Compound  Space group  Functional  Intrinsic coherence length ξ0 from r²SCAN [nm]  London penetration depth λL in the clean limit [nm]  r2SCAN product λ⟨ω²⟩ of EPC constant and mean square phonon frequency [meV²]  Logarithmic average phonon frequency ω_log in r2SCAN [meV]
GaPr3Ge3  Imm2, orthorhombic  r2SCAN  1343  81  82  11.8